DFT results

DFT (r2SCAN) gives Ga2Si2O7 (P21/c) an upper limit of the phonon spectrum of 1236 cm⁻¹, a maximum longitudinal phonon frequency at the Gamma point of 1236 cm⁻¹, a mean phonon frequency of 486 cm⁻¹, a Debye temperature from the mean phonon frequency of 933 K, a largest phonon DOS gap of 93 cm⁻¹ and a ZPVE of 90.4 meV atom⁻¹. HSE12s+SOC gives TaW4Mo (Pm) a volume of 16.0 A^3/atom. r2SCAN+U shifted to the HSE06 gap gives CsSrCrF6 (Imma) a RI (long-wavelength limit) of 1.48, an electronic dielectric constant of 2.20, an index of refraction at 589 nm of 1.49, a double refraction at long wavelengths of 0.024, an optical anisotropy Δn (589 nm) of 0.025 and an Abbe value of 80. DFT (r2SCAN) gives Yb2RuB6 (Pbam) a volume of 10.3 A^3/atom. DFT (PBEsol) predicts that the (100) facet of HgP2 (Pna21) (4.9 Å film) has a surface energy σ of 0.41 J/m2. r2SCAN+rVV10 predicts that amorphous B54N46 at 2.151 g/cm³ (remark: a learned potential made the glass; this method failed its lab check; its conductivities tend to be low) has an AF thermal conductivity at room temperature of 1.46 W m-1 K-1 and a thermal diffusivity at room temperature of 0.774 mm²/s. r2SCAN+U predicts that FeAsO4 (P-1) (at 600 K) has a lattice contribution to the thermal conductivity parallel to a of 3.5 W m-1 K-1, a κL,b of 3.6 W m-1 K-1 and a κL along c of 5.4 W m-1 K-1. DFT (r2SCAN) predicts that the (20-1) facet of MoMn2P12 (C2/c) (top layer P, then P, P and P, from the bulk band edges) has a surface electron affinity χ of 5.24 eV. DFT (r2SCAN) predicts that NbMo14Cr (P4/mmm) has an unscreened Drude plasma energy of 7.39 eV, a lowest volume plasmon energy Ep of 11.17 eV, a −ε1/ε2 at 633 nm of 0.01, an opaque-surface solar absorptance α_sol of 34 %, a T_lum (film thickness 10 nm) of 12 % and a width of the hyperbolic region of 0.00 eV. DFT (r2SCAN) gives ZnMoO4 (P-1) an elastic stiffness C44 of 25.9 GPa, an elastic stiffness C55 of 23.8 GPa, an elastic stiffness C66 of 30.7 GPa, an elastic stiffness C14 of 6.4 GPa, an elastic stiffness C15 of 1.5 GPa and an elastic stiffness C16 of 7.9 GPa. DFT (r2SCAN) predicts that Mg2NiAg (P4/mmm) has a dip position in the reflection spectrum of 660 nm and a reflectance at the dip minimum of 56 %. G0W0 with spin-orbit coupling predicts that BaTeSe2 (P-421m) has a computed energy gap of 2.06 eV.